According to MS2, Ir2As2TeSe in P21 has a unit cell volume of 221.7 Å³ and a number of formula units Z of 2.